PBEsol+SOC predicts that AgSnSb [P3m1] (+1% biaxial strain in the (0001) plane) has a theoretical band gap of 0.00 eV.

r²SCAN+rVV10 gives GeSi₃ [R3m] a total magnetic moment per atom of 0.00 μB per atom.

r2SCAN predicts that Fe₄Os [Fmmm] has a bulk elastic modulus of 207 GPa.

r²SCAN+U predicts that the (110) surface of columbite-type NiO₆V₂ (terminated by O over O and NiV) has an energy of occupied surface states above the valence band maximum of 0.43 eV and a mean of the two principal surface stresses (tension positive) of 0.1 N/m.

r2SCAN gives Ga₃RuSc₃Sn₂ [P6̄2m] a Fermi-level DOS projected onto Sc 3d orbitals (per eV per Sc atom) of 0.47, a Fermi-level DOS projected onto Ru 4d orbitals (per eV per Ru atom) of 0.15, a Fermi-level DOS projected onto Ga 4s orbitals (per eV per Ga atom) of 0.028, a Fermi-level DOS projected onto Ga 4p orbitals (per eV per Ga atom) of 0.11, a Fermi-level DOS projected onto Sn 5s orbitals (per eV per Sn atom) of 0.005 and a Fermi-level DOS projected onto Sn 5p orbitals (per eV per Sn atom) of 0.13.

r2SCAN gives Al₂LaZn [Pnma] a lightness (L*) of 79, a CIELAB a* (+ red, − green) of -2, a CIE b* of -1 and a chroma C* of 2.

r²SCAN+rVV10 shifted to the HSE06 gap gives C₁₅H₉NO₃ [P2₁] a n(0) of 1.93, a high-frequency dielectric constant ε∞ of 3.74, an index of refraction at 589 nm of 2.07, a long-wavelength birefringence of 0.617, a birefringence at 589 nm of 0.768 and a direct-transition absorption onset at α = 1 × 10⁴ cm⁻¹ of 2.72 eV.

r²SCAN+rVV10 with dielectric-dependent hybrid r²SCAN band edges predicts that I-42d CuAlTe2(110) on P-4m2 AlInAs2(112) [zincblende (110)], fit 2 (remark: not checked against measurements) has a valence band offset (CuAlTe₂ relative to AlInAs₂) of 0.25 eV and a conduction band offset (CuAlTe₂ relative to AlInAs₂) of 0.89 eV.

r2SCAN predicts that GaIrRuSc [Pmmm] has a 3d orbital population per Sc atom (occupied states) of 1.9, a DOS-weighted average of E − EF over occupied Sc 3d states of -2.66 eV, a 4d orbital population per Ru atom (occupied states) of 7.5, a DOS-weighted average of E − EF over occupied Ru 4d states of -1.83 eV, a 5d orbital population per Ir atom (occupied states) of 8.1 and a DOS-weighted average of E − EF over occupied Ir 5d states of -2.78 eV.

r2SCAN predicts that CuMg3O4 [I4/mcm] has an enthalpy of formation of -2.42 eV per atom.

r2SCAN gives the (100) surface of cubic antiperovskite Mg₃NSb (terminated by a half layer of MgSb over Mg₂N) a change in distance of the outermost Mg atoms from the slab midplane on relaxation of -0.10 Å and a change in distance of the outermost Sb atoms from the slab midplane on relaxation of 0.18 Å.

r2SCAN predicts that KTl3(SeO3)2 [P-3m1] has a volume per atom of 20.2 Å^3/atom.

r2SCAN gives AuBa₃Sn₃ [C2/m] an average Bader volume per Ba atom of 31.1 Å3, an average Bader volume per Au atom of 34.1 Å3 and an average Bader volume per Sn atom of 41.9 Å3.

r2SCAN predicts that AlIrMnNb [F4̄3m] has a bulk elastic modulus of 242 GPa.

HSE06 predicts that Ca₆SSe₄ [C2] has a highest Γ-point phonon frequency of the simulation cell of 250.5 cm⁻¹ and an energy of mixing ΔE_mix (reference states: Ca₆S₅ and Ca₆Se₅, both in space group C2/m) of 4.786 meV atom⁻¹.

r²SCAN+rVV10 predicts that Cs₂Mg(SCN)₄·2H₂O [C2/c] has a hole effective mass along the b axis of 15 m_e and a valence-band hole effective mass at an angle of 4° to a of 15 m_e.